CuNiSe4 (P21/c)
functional: DFT-r2SCAN
plasma frequency ωp: 2.80 eV
√⟨v_F²⟩: 4.03 ×10⁵ m/s
ρ·λ: 25.8 ×10⁻¹⁶ Ω m²
plasma frequency along the direction where it is lowest: 2.75 eV
maximum plasma energy ħω_p: 2.84 eV
product of resistivity and electron mean free path along the most favourable axis: 24.6 ×10⁻¹⁶ Ω m²